First-principles data

Compound	System	Method	Direction-averaged lattice thermal conductivity κL at 300 K from dispersion-corrected r2SCAN [W m-1 K-1]	Lattice thermal conductivity along the least conductive direction at 300 K (BTE, r2SCAN) [W m-1 K-1]	Ratio of maximum to minimum directional lattice thermal conductivity at 300 K from the Boltzmann transport equation with the r2SCAN functional	Average frequency-normalised phonon linewidth at 300 K (Boltzmann transport, r2SCAN) [%]	Ratio of coherence conductivity κc to total lattice thermal conductivity κL at 300 K (BTE with the r2SCAN functional) [%]
chalcopyrite ZnGeN2	temperature: 300	Boltzmann equation in r2SCAN+rVV10	68.1	65.37	1.12	0.60	0.00